First-principles data

[r2SCAN+rVV10] tetragonal Zn3Sn3As2P4 in I-42d, no. 122: unit cell volume (Z = 4) = 1113 Å³, volume per atom = 23.19 Å³
[LDA] tetragonal ordered In0.2Al0.8As0.8Sb0.2 in I-4m2, no. 119: volume of the unit cell = 489.2 Å³, number of atoms in the cell = 20, volume per atom = 24.46 Å³
[optB86b-vdW] scheelite-type YVO4 in I4_1/a, no. 88: volume of the conventional unit cell (24 atoms) = 283.8 Å³
[r2SCAN+U] monoclinic LuVF7 in P2_1/m, no. 11: volume of the conventional unit cell = 247.5 Å³, number of formula units Z = 2
[rev-vdW-DF2] orthorhombic SbN2F5 in Immm, no. 71 (remark: doubtful: two programs disagree under rev-vdW-DF2): volume of the unit cell (16 atoms) = 270.3 Å³
[r²SCAN] monoclinic Sr19CuIn12 in Pm, no. 6: unit cell volume (32 atoms) = 1234 Å³
[PBEsol] InF3 in R-3c: volume of the conventional unit cell (hexagonal axes, 24 atoms) = 360.4 Å³
[PET-OMAD-S (machine-learned potential)] cubic LiH in Fm-3m, no. 225: unit cell volume (Z = 4) = 62.42 Å³
[r²SCAN] orthorhombic ordered Zr0.5Ti0.5Si in Pmc2_1, no. 26: unit-cell volume = 130.5 Å³, number of atoms in the cell = 8
[HSEsol] CsNO3-II: cell volume V = 772.7 Å³, number of formula units Z = 9
[HSE06] tetragonal Cs2BaCdAs2 in I4mm, no. 107: unit cell volume (Z = 8) = 1870 Å³, volume per atom = 38.97 Å³
[r²SCAN] Zr2BeSi in Amm2: unit-cell volume (Z = 2) = 136.6 Å³
[r2SCAN+rVV10] tetragonal NaLa3Te4 in I4/mmm, no. 139: unit cell volume = 537.1 Å³, number of formula units Z = 2, volume per atom = 33.57 Å³
[vdW-DF2] cubic Ca2MgWO6 in Fm-3m, no. 225: cell volume (Z = 4) = 504.6 Å³
[SevenNet-0 (machine-learned potential)] anatase (TiO2): volume of the conventional unit cell (Z = 4) = 140.9 Å³, volume per atom = 11.74 Å³
[RPBE] cubic TaMnRuAl in F-43m, no. 216: unit cell volume (16 atoms) = 230.7 Å³, volume per atom = 14.42 Å³
[r2SCAN+U+rVV10] monoclinic Fe2AuCl6 in C2, no. 5: unit cell volume = 931.0 Å³, number of atoms in the cell = 36
[PBEsol] Cs4(N3)3I in Im-3: cell volume V (28 atoms) = 682.6 Å³
[PET-OMat-S (machine-learned potential)] BaCoRh4P2 in Immm: unit-cell volume = 256.5 Å³, number of atoms in the cell = 16
[PBE] tetragonal Sc5Fe2Sb in I4/mcm, no. 140: unit cell volume = 659.8 Å³, number of atoms in the cell = 32
[GAM] tetragonal TiAgZnIn in P4mm, no. 99: unit-cell volume = 73.40 Å³, number of atoms in the cell = 4
[PBE+U] monoclinic HgCoF5 in P2_1/c, no. 14: cell volume = 413.0 Å³, number of atoms in the cell = 28
[PET-MAD-S 1.6 (machine-learned potential)] hexagonal Na2AgSn in P6_3/mmc, no. 194: unit cell volume (Z = 2) = 205.6 Å³, volume per atom = 25.70 Å³
[SevenNet-l3i5 (machine-learned potential)] half-Heusler TaIrGe: unit cell volume = 218.6 Å³, number of atoms in the cell = 12
[PBE] monoclinic ordered GaP0.625As0.375 in Pm, no. 6: unit-cell volume (16 atoms) = 349.8 Å³
[r²SCAN] monoclinic Mg18Zn8FeO27 in C2/m, no. 12: conventional cell volume = 1021 Å³, number of atoms in the cell = 108
[PBE] orthorhombic ZrSi in Cmcm, no. 63: volume of the unit cell = 165.6 Å³, number of atoms in the cell = 8
[PBEsol] monoclinic IrSnTe in P2_1/c, no. 14: cell volume (12 atoms) = 267.0 Å³
[r²SCAN] orthorhombic Cu2GeO3 in Cmc2_1, no. 36: conventional cell volume (Z = 4) = 303.4 Å³
[optB86b-vdW] trigonal CaBi4Te7 in P-3m1, no. 164: volume of the conventional unit cell = 412.3 Å³, number of atoms in the cell = 12
[r2SCAN+rVV10] triclinic PdS2Br6 in P-1, no. 2: unit-cell volume (9 atoms) = 254.7 Å³
[PET-OMAD-S (machine-learned potential)] rhombohedral LaAlO3 in R-3c, no. 167: unit-cell volume (hexagonal axes, 30 atoms) = 329.2 Å³